DFT results

At the r2SCAN+rVV10 level, Fr3BP2 [P2_1/c] shows a net magnetic moment of 0.00 μB/formula unit.

According to r2SCAN, Ti4Au4C3 [P4/mmm] (remark: the magnetic order is undecided) has a magnetic moment per formula unit of 0.82 μB.

According to r2SCAN, Co2MnGe [Cmcm] has a magnetic moment per formula unit of 5.07 μB.

At the HSE06 level, MgGa2GeN4 [I-42m] shows a magnetic moment of 0.00 μB/formula unit.

According to r2SCAN, ThZr2CTe [Cmcm] has a magnetic moment of 0.00 μB/formula unit.

At the HSE06 level, GdFeGe2 [Cmcm] (remark: doubtful: it relaxed to a cell whose proportions differ from the given one's by over 8%; another spin order may be lower) shows a total magnetic moment of 9.99 μB per formula unit.

At the r2SCAN level, Fe3Ni4Ga [I4/mmm] shows a net magnetic moment per f.u. of 11.08 μB.

According to r2SCAN, Sc2Mg2Co [I4/mmm] has a net moment per formula unit of 0.00 μB.

According to r2SCAN+rVV10, Tl2SnCl4F2 [C2/m] has a net magnetic moment per f.u. of 0.00 μB.

According to PBE, Sr2MnFeO6 [P4/mmm] (remark: other calculations of this phase find no net moment) has a net magnetic moment of 6.72 μB per formula unit.

According to r2SCAN+D4, AsTe [P-3m1] has a net magnetic moment per f.u. of 0.00 μB.

At the r2SCAN level, SrScCrO4 [Pnma] (remark: the magnetic order is undecided) shows a magnetic moment of 3.00 μB per formula unit.

According to r2SCAN, CrRhSn2 [Amm2] has a magnetic moment of 0.00 μB/formula unit.

According to optB86b-vdW, Hf6ON [R-3] has a magnetic moment per formula unit of 0.00 μB.

At the r2SCAN level, LiRh2O4 [P21/c] shows a magnetic moment of 0.00 μB/formula unit.

According to LDA, Y2CrN [C2/m] (remark: another spin order may be lower) has a total spin moment of 3.76 μB per formula unit.

According to r2SCAN, Zr2BC2 [I4/mmm] has a net moment per formula unit of 0.00 μB.

At the PW91 level, TaWTi2 [F-43m] (remark: doubtful) shows a total spin moment of 1.35 μB per formula unit.

According to PBE, MoPt3 [P63/mmc] has a magnetic moment per formula unit of 0.00 μB.

At the r2SCAN level, Ba2PtAu [Amm2] shows a net moment of 0.00 μB/formula unit.

According to PBEsol, Ca3Hg4Po [R-3m] has a magnetic moment of 0.00 μB per formula unit.

At the r2SCAN level, LiSb3O8 [P21/c] shows a net moment per formula unit of 0.00 μB.

At the r2SCAN+U+rVV10 level, Sr3CrO5 [Pmmm] shows a magnetic moment of 0.00 μB per formula unit.

According to HSE06, Cr3Mg4Al4 [Cm] (remark: another spin order may be lower) has a magnetic moment per formula unit of 11.67 μB.

At the HSE06+D3 level, Li2NbSe2Br [P6_3/mmc] shows a magnetic moment of 0.00 μB per formula unit.

At the r2SCAN+rVV10 level, GeSi5 [Pbam] shows a magnetic moment of 0.00 μB per formula unit.

According to PBEsol, PbTiS2 [R-3m] has a magnetic moment of 0.00 μB per formula unit.

According to r2SCAN, TaZn2Al [P4/mmm] has a total magnetic moment of 0.00 μB/formula unit.

At the r2SCAN level, YbCuAs2 [P4/nmm] shows a total spin moment of 0.00 μB per formula unit.

At the r2SCAN level, Ti3GeC2 MAX phase shows a magnetic moment of 0.00 μB/formula unit.

According to r2SCAN, Cs4Rb10Si4Te3F24 [R-3m] has a net magnetic moment of 0.00 μB/formula unit.

According to rVV10, MoTaSeTe3 [P3m1] has a total magnetic moment of 0.30 μB/formula unit.